First-principles data

Pa2Ir2In (P4/mbm) / r2SCAN / D$_{calc}$ 14.94 g/cm^3 / energy above the lowest-energy combination of other phases -96 meV/atom / cohesion energy 6.76 eV per atom / D(E$_{F}$) 1.03 per eV per atom